Calculated properties

Compound; Symmetry; Theory; CV at 50 K [J/(mol K)]; CV at 100 K [J/(mol K)]; CV at 200 K [J/(mol K)]; CV at 298 K [J/(mol K)]; CV at 600 K [J/(mol K)]; CV at 1000 K [J/(mol K)]; lab value
Cl9Mo2Rb3; P6_3/mmc; r2SCAN+U+rVV10; 147; 241; 309; 329; 344; 347; -
BrO4Y3; Cmcm; r2SCAN; 36.0; 80.0; 137.6; 164.8; 189.6; 196.0; -
Cs2Ge3HfO9; P6_3/m; r2SCAN; 82; 154; 240; 286; 344; 362; -
O6PbSr2Zr; P2_1/c; r2SCAN; 42; 104; 176; 208; 237; 245; -
CaI2·2H2O; C2/m; r2SCAN+rVV10; 63.9; 99.0; 137.7; 154.8; 174.6; 188.1; -
Zn3(AsO4)2·4H2O; P-1; r2SCAN; 65; 162; 290; 368; 480; 535; -
Ca2VO3; Immm; r2SCAN+U; 8.4; 43.8; 99.0; 122.4; 142.2; 147.0; -
CuV3O8; P-1; r2SCAN; 29; 88; 174; 220; 272; 289; -
Ti2VC2; C2/m; r2SCAN; 5.0; 27.5; 67.0; 89.5; 113.5; 120.5; -
AgBiZnO4; Imma; r2SCAN; 39.2; 75.6; 124.6; 147.0; 166.6; 171.5; -
Au2Ge2Sr; I4/mmm; r2SCAN; 66.5; 101.0; 117.5; 121.5; 124.0; 124.5; -
GdMn2O5; Pbam; r2SCAN+U; 16.0; 50.4; 112.8; 148.0; 184.0; 193.6; -
BaF4GeO; Pbcm; r2SCAN; 30.1; 67.9; 117.6; 141.4; 164.5; 170.8; -
CrN3Sr3; P6_3/m; r2SCAN; 37.8; 84.0; 126.0; 144.2; 164.5; 170.8; -
SiSeS; P21/c; r2SCAN+rVV10; 18.9; 35.4; 54.3; 63.3; 71.4; 73.5; -
AlInMgSe4; I-4; r2SCAN+rVV10; 58.1; 105.7; 147.7; 161.0; 170.8; 173.6; -
CaO12Rh2Sr7; R32; r2SCAN; 81; 220; 389; 462; 524; 539; -
ilmenite-type magnesium metatitanate (MgTiO3); -; r2SCAN; 5.0; 25.5; 67.5; 90.5; 114.0; 120.5; heat capacity 91.9 J/(mol K) (298 K)
γ-calcium orthogermanate (Ca2GeO4); -; r2SCAN; 16.8; 54.6; 107.8; 134.4; 161.7; 169.4; -
Mn3Se6Ti; R3; r2SCAN; 89; 177; 227; 239; 247; 248; -
Al2H4O9Si2; P1; r2SCAN+rVV10; 17; 66; 168; 238; 333; 372; heat capacity 58.618 cal/(mol K) (kaolinite, 298 K)
rock-salt dysprosium arsenide (DyAs); -; r2SCAN; 18.0; 36.4; 45.8; 48.0; 49.4; 49.8; -
La2OS2; P2_1/c; r2SCAN; 30.0; 69.5; 103.0; 114.0; 122.0; 123.5; -
Mn4O7Si; P6_3; r2SCAN+U; 28; 88; 176; 223; 274; 289; -
double perovskite calcium orthotellurate (Ca3TeO6); -; r2SCAN; 25; 79; 154; 193; 232; 243; -
BaAg; Pnma; r2SCAN; 36.8; 46.0; 48.8; 49.4; 49.8; 49.8; -
CaAl2P2; P63/mmc; r2SCAN; 15.5; 51.5; 93.5; 108.5; 120.5; 123.0; -
Au3Er3Sb4; I-43d; r2SCAN; 133; 206; 237; 244; 248; 249; -
La2HfSe5; Pnma; r2SCAN; 80.0; 149.6; 184.8; 192.8; 197.6; 199.2; -
SnP2O7; P21/c; r2SCAN; 23; 61; 119; 156; 211; 233; -
La6Ni6P17; I-43m; r2SCAN; 139; 339; 554; 635; 699; 713; -
AgTiF6; P-1; r2SCAN; 42.4; 89.6; 143.2; 167.2; 190.4; 196.0; -